Calculated properties

According to r2SCAN+rVV10, W(110)/polar orthorhombic hafnia-type HfO₂(110) has a separation between the metal and substrate slabs of 2.05 Å. At the DFT-r2SCAN level, orthorhombic As₂P₂Zr₇ (Imm2, no. 44) shows an elastic stiffness C11 of 210 GPa, an elastic stiffness C12 of 104 GPa, an elastic stiffness C13 of 104 GPa, an elastic stiffness C22 of 202 GPa, an elastic stiffness C23 of 87.7 GPa and an elastic stiffness C33 of 238 GPa.